Computed values

wolframite-type MgMoO4
functional: HSE06 hybrid DFT
average electron effective mass: 1.71 m_0

2H-GdI2
functional: r2SCAN+rVV10
average electron effective mass: 43.00 m_0